Simulation summary

Compound & Symmetry & Method & Remark & Longitudinal sound speed [km/s] & Transverse sound speed [km/s] & Mean sound speed [km/s] & Debye temperature [K] & Minimum lattice thermal conductivity [W/(m K)] \\
\hline
orthorhombic CeOs2B2 & No. 70 & r²SCAN & metallic, and in good metals electrons carry most of the heat & 4.56 & 2.20 & 2.47 & 299 & 0.82 \\